DFT results

[HSE] InTiTaO6 (P2_1/c, #14): unit cell volume (36 atoms) = 412.2 Å³